Computed values

Crystal & Space group & Functional & Result \\
\hline
Ga4SbP3 & P-43m & HSE06 & unit cell volume (8 atoms) 178.9 Å³ \\
rock salt BaS & - & r2SCAN & volume of the unit cell 264.9 Å³; number of formula units Z 4; volume per atom 33.11 Å³ \\
VCo$_{3}$Be$_{2}$ & P$\bar{3}$m1 & r2SCAN & unit cell volume 57.42 Å³; number of formula units Z 1 \\
Ag$_{2}$ZnGeH$_{8}$ & P3m1 & PBE & volume of the conventional unit cell 180.9 Å³; number of formula units Z 1 \\
SrTaO$_{2}$N & Cmcm & r²SCAN+rVV10 & unit cell volume 275.2 Å³; number of formula units Z 4 \\
NbFe$_{3}$ & Fm$\bar{3}$m & PBE & cell volume (Z = 4) 204.9 Å³; volume per atom 12.81 Å³ \\
GdCr$_{2}$Si$_{2}$ & I4/mmm & PET-OMat-S (machine-learned potential) & cell volume 164.5 Å³; number of atoms in the cell 10 \\
LiPd & P$\bar{6}$m2 & PBEsol & unit cell volume 26.96 Å³; number of atoms in the cell 2; volume per atom 13.48 Å³ \\
K$_{2}$PbSe$_{2}$O$_{8}$ & R$\bar{3}$m & MACE-MPA-0 (machine-learned potential) & unit cell volume (hexagonal axes, Z = 3) 640.0 Å³ \\
Rh$_{2}$Al$_{3}$ & I4/mmm & r2SCAN & cell volume (Z = 2) 137.1 Å³ \\
Ca$_{7}$PbPd$_{8}$Te$_{8}$O$_{48}$ & P$\bar{3}$ & r²SCANh & volume of the unit cell 934.6 Å³; number of atoms in the cell 72 \\
FePt$_{2}$Hg & P4/mmm & SevenNet-0 (machine-learned potential) & conventional cell volume 64.76 Å³; number of atoms in the cell 4; volume per atom 16.19 Å³ \\
C15 NpNi$_{2}$ & - & r2SCAN & unit cell volume (24 atoms) 357.4 Å³ \\
CuOsF6 & R-3 & r2SCAN & cell volume V (hexagonal axes) 304.6 Å³; number of atoms in the cell 24 \\
Sr$_{2}$BO$_{3}$Br & P321 & vdW-DF3-opt2 & volume of the unit cell 153.8 Å³; number of formula units Z 1 \\
WIr$_{4}$Tl & I4/mmm & r2SCAN & conventional cell volume 420.5 Å³; number of atoms in the cell 24 \\